Pb4Cd2S3Se3 [C2/m] by PET-OMat-S (machine-learned potential) -> minimum optical phonon frequency ω_min at the Γ point (imaginary modes negative) -47.72 cm^-1
Fe4PtNi [Pmmm], (110) surface, 4.2 Å film by DFT-LDA -> electronic DOS in a window of about ±0.2 eV centered on the Fermi energy 1.167 states/eV per atom, largest local spin magnetic moment μ_spin 2.877 Bohr magnetons
B1 P2 Ru2 Sr2 [C2/m, No. 12] by DFT (r2SCAN) -> strontium 4d density of states at the Fermi energy per eV per strontium atom 0.23, ruthenium 4d density of states at the Fermi energy per eV per ruthenium atom 0.48, boron 2p density of states at the Fermi energy per eV per boron atom 0.16, phosphorus 3p density of states at the Fermi energy per eV per phosphorus atom 0.25
Ba₃Cu₂Si₄ (barium copper silicide) [C2/m, No. 12], Si_{Cu}⁰, 27-atom host supercell, chemical potentials taken from the elemental phases by MS1 (remark: doubtful: it includes the strain energy of another functional's geometry) -> formation energy -0.58 eV